| crystal | space group | system | functional | remark | result | measured |
|---|---|---|---|---|---|---|
| Ti2Ta | P6/mmm, #191 | - | r2SCAN | - | real part of the relative permittivity at 633 nm 2.2; dielectric loss factor ε″ at 633 nm wavelength 34 | - |
| Hf2Ni3Ga5 | Cmc21 | - | r2SCAN | - | Ga 4p electron count per atom (filled states) 2.3; occupied Ga 4p band center relative to the Fermi level -3.71 eV | - |
| ordered GaSb0.25As0.75 | P-43m, #215 | for T = 600 K | r²SCAN+rVV10 | - | third-order force as a percentage of the second-order force for classical thermal displacements 24; 4ph percentage of the scattering rate of heat-carrying modes 19; coherence contribution to lattice thermal conductivity in percent 2 | - |
| Zr3Rh5 | Cmcm, #63 | - | r2SCAN | metallic, and in good metals electrons carry most of the heat | K/G 4.58; longitudinal wave velocity 5.04 km/s; shear-wave speed cs 2.07 km/s; average sound velocity 2.35 km/s; θ_Debye 275 K; κph,min 0.79 W/mK | - |
| ordered NiGe0.5Si0.5 | P21/m, #11 | - | r2SCAN | - | Ni 3d PDOS at EF (states/eV/Ni atom) 0.28; Ge 4s PDOS at EF (states/eV/Ge atom) 0.054; Ge 4p PDOS at EF (states/eV/Ge atom) 0.19; Si 3p PDOS at EF (states/eV/Si atom) 0.18 | - |
| VPt3 | Pm-3m, #221 | +3% uniaxial deformation along [001], cell otherwise fixed | HSE06 | - | density of states within about 0.2 eV of the Fermi energy 0.458 states/eV per atom; spin polarization near EF 52.21 %; largest on-site spin moment 1.963 μ_B; E(ε) − E(0) 14.56 meV/atom; uniaxial stress (tension positive) 10.34 GPa | unstrained VPt3 (phase not stated): ordered moment 1 μB (for V, 1.7 K, atomically ordered) |
| K2CaYbBi2 | P-4m2, #115 | - | r²SCAN+rVV10 | - | Ca quadrupolar coupling magnitude 1.15 MHz; max. NQR freq. (Ca) 0.246 MHz; EFG Vzz (Bi) 9.60 ×10²¹ V/m²; quadrupole asymmetry parameter for bismuth 0.08; Bi quadrupolar coupling magnitude 98.0 MHz; max. NQR freq. (Bi) 16.3 MHz | - |
| molybdenum trioxide-II | P21/m, #11 | substitutional P impurity at the Mo site, 1 out of 8 | r2SCAN | - | total spin magnetic moment of the cell 1 μ_B; largest on-site spin moment 0.611 μ_B | - |
| NaTl2PuI6 | R3, #146 | - | r²SCAN+U | - | Tl 6s electron count per atom (filled states) 2.0; mean energy of the filled thallium 6s states measured from the valence band edge -3.87 eV; Tl 6p electron count per atom (filled states) 0.8; Pu 6d electron count per atom (filled states) 2.0; Pu 5f electron count per atom (filled states) 5.3; mean energy of the filled plutonium 5f states measured from the valence band edge -0.82 eV | - |
| BaNiScS3 | P-1, #2 | - | r2SCAN | - | elastic stiffness C11 127 GPa; elastic stiffness C12 41.1 GPa; elastic stiffness C13 30.4 GPa; elastic stiffness C22 92.5 GPa; elastic stiffness C23 42.2 GPa; elastic stiffness C33 112 GPa | - |
| InTeBr | P21/c, #14 | - | r²SCAN+rVV10 | - | elastic stiffness C11 21.6 GPa; elastic stiffness C12 9.6 GPa; elastic stiffness C13 10.9 GPa; elastic stiffness C22 45.9 GPa; elastic stiffness C23 15.6 GPa; elastic stiffness C33 33.8 GPa | - |
| La2Pt4Sn3Ge | P-4m2, #115 | - | r2SCAN | - | Ge quadrupolar coupling magnitude 29.0 MHz; max. NQR freq. (Ge) 4.83 MHz | - |
| Fm-3m SrS(100) on R-3m RbLaO2(10-14) | - | - | r²SCAN+rVV10 | - | work of separation (WoS) 0.398 J/m^2; shortest film–substrate distance 2.49 angstrom; interfacial dipole shift 0.769 eV | - |
| PdCr2Te4 | I41/amd, #141 | neutral antisite Pd on the Te sublattice, simulation box of 28 atoms | PBEsol+DMFT | - | largest long-lived d-shell local moment in the paramagnetic state 3.498 μ_B; maximum instantaneous local moment of a d shell 3.702 μ_B | - |
| Mo3S3I | R-3, #148 | - | HSE06 | - | computed band gap Eg 0.00 eV | band gap 0 eV (a metal, no gap) |
| amorphous silicon aluminum boron titanium oxide (Al/(Si+Al+B+Ti) = 0.27, B/(Si+Al+B+Ti) = 0.11, Ti/(Si+Al+B+Ti) = 0.07) | - | - | r²SCAN+rVV10 | a learned potential made the glass; the cells have voids | mean Born effective charge of aluminum 2.72 e; mean Born effective charge of boron 2.25 e; mean Born effective charge of oxygen -1.68 e; mean Born effective charge of silicon 3.26 e; mean Born effective charge of titanium 3.79 e | - |
| Sc in place of Ga or In at the interface of In0.25Ga0.75N on GaN(0001) | - | 0.95×10¹⁴ per cm² | r2SCAN | a nearly equal site gives another shift | energy of segregation to the interface from within GaN -0.01 eV; energy of segregation to the interface from within In0.25Ga0.75N -0.03 eV; band offset shift (In0.25Ga0.75N − GaN) 0.03 eV | - |
| scandium molybdate | P-421m, #113 | - | HSE06 | - | computed band gap Eg 4.64 eV | - |
| chalcopyrite-type copper iron selenide | - | - | r2SCAN | - | total magnetic moment per atom 0.00 μ_B/atom | - |
| Ba3Ge2B6O16 | P-1, #2 | mobile holes (h⁺) | r²SCAN with spin–orbit coupling | The holes are so heavy that they may hop rather than move in bands, which the calculation assumes | 600 K Seebeck coefficient when doped to 1e+18 carriers per cubic centimeter 776 μV K⁻¹; 600 K Seebeck coefficient when doped to 1e+19 carriers per cubic centimeter 577 μV K⁻¹; 600 K Seebeck coefficient when doped to 1e+20 carriers per cubic centimeter 379 μV K⁻¹; 600 K Seebeck coefficient when doped to 1e+21 carriers per cubic centimeter 179 μV K⁻¹ | - |
| AgZn2GaO4 | I-42m | - | r²SCAN with spin–orbit coupling | The undoped crystal's own electrons and holes change the coefficient by 10 μV/K or more up to 10¹⁹ per cm³ at 600 K and up to 10²⁰ at 900 K, and the second set's often at heavier doping and lower temperature too. Those values, of which some even have their sign reversed, hang on the gap, and on giving electrons and holes the same relaxation time. r2SCAN usually makes a gap too narrow. HSE06 gives these bands a gap of 1.60 eV | Seebeck coefficient S of the undoped material at 300 K -605 μV K⁻¹; Seebeck coefficient S of the undoped material at 600 K -292 μV K⁻¹; Seebeck coefficient S of the undoped material at 900 K -202 μV K⁻¹ | - |
| Rb2WO4 | C2/m | Co on W's site | r²SCAN with HSE06 band edges | - | unpaired electron count at charge +1 2; unpaired electron count at charge -2 5 | - |
| Ba2AlAmO5 | P21 | - | r2SCAN | - | distance to the convex hull 3 meV/atom; crystal binding energy relative to isolated atoms 5.82 eV/atom; crystal density 6.97 g/cm^3; formation energy per atom including spin-orbit coupling -3.149 eV/atom | - |
| Y2IrGa2 | C2/m | - | r2SCAN | - | density of states at the Fermi level 0.48 per eV per atom | - |